Q: What does DFT-PBEsol give for Mg3GaN3 in P4/mmm?
A: The cell volume V (Z = 1) is 82.95 Å³.